Computed values

formula & space group & method & remark & result \\
\hline
SbGa7PAs7 & Cm & DFT-r2SCAN & - & conventional cell volume 742.7 Å³; number of formula units Z 2 \\
L21 CrCo$_{2}$Si & - & DFT-PBE & - & conventional cell volume (16 atoms) 178.6 Å³ \\
MoNi2 & Fd-3m & HSEsol & doubtful: a missing or small moment may come from starting with too little spin, or none & conventional cell volume 277.2 Å³; number of atoms in the cell 24; volume per atom 11.55 Å³ \\
Ni$_{4}$Cu$_{3}$NdO$_{12}$ & R$\bar{3}$, No. 148 & DFT-r2SCAN & - & conventional cell volume (hexagonal axes, Z = 3) 568.2 Å³ \\